First-principles data

r²SCAN+U gives Mn3CrO6 (R-3) (at 300 K) a phonon frequency below which 50% of the heat is carried for a grain size of 100 nm of 89 cm⁻¹ and a phonon frequency below which 90% of the heat is carried for a grain size of 100 nm of 258 cm⁻¹. r²SCAN+U predicts that Ca₂MnTiO₆ (P2₁/c, no. 14) (300 K) has a phonon frequency below which 50% of the heat is carried for a grain size of 100 nm of 115 cm⁻¹ and a phonon frequency below which 90% of the heat is carried for a grain size of 100 nm of 348 cm⁻¹. r²SCAN+U gives Ni₂HfGeO₆ (R3, no. 146) (600 K) a phonon frequency below which 50% of the heat is carried for a grain size of 100 nm of 80 cm⁻¹ and a phonon frequency below which 90% of the heat is carried for a grain size of 100 nm of 213 cm⁻¹. r2SCAN meta-GGA predicts that Ti2FeNiSb2 (R3m) (at 600 K) has a phonon frequency below which 50% of the heat is carried for a grain size of 100 nm of 90 cm⁻¹ and a phonon frequency below which 90% of the heat is carried for a grain size of 100 nm of 157 cm⁻¹.